Hf2Bi in C2/m; r2SCAN meta-GGA; unit cell volume 281.8 Å³; number of atoms in the cell 12